Calculated properties

Formula  Symmetry  experiment  Theory  Result
Cu2ZnSiS2Se2  No. 42  -  LDA  electron effective mass 0.14 m_0
gamma-manganese(II) sulfide  -  MnS (NaCl structure, Fm-3m): Debye temperature = 420 K (from elastic constants, from measured elastic constants)  r2SCAN  B/G 3.41; longitudinal sound velocity 4.97 km/s; v_t 2.28 km/s; Debye sound velocity v_D 2.57 km/s; Θ_D 276 K; minimum lattice thermal conductivity κ_min 0.69 W/mK
SrLa2Ag3  No. 123  -  r2SCAN  ħω_max 15 meV
cubic MgS(100)/tetragonal CuGaS2(101) heterojunction, coincidence cell 2  -  -  r2SCAN+rVV10 with HSE06 band edges  valence band step from the substrate to the film -0.904 eV; conduction band step from the substrate to the film 0.747 eV